Simulation summary

InYZr [I4mm, #107]
functional: r2SCAN+SOC
unit-cell volume: 153.5 Å³
number of formula units Z: 2

AuCoMn4 [P42/mmc, #131]
functional: r²SCAN
unit cell volume (Z = 4): 346.1 Å³

Cu7Pt5 [Cmmm, #65]
functional: EAM (force field)
unit-cell volume (24 atoms): 302.0 Å³
volume per atom: 12.58 Å³

MnNi4Sc [F-43m, #216]
functional: rMS-RPBEl
volume of the conventional unit cell: 307.7 Å³
number of atoms in the cell: 24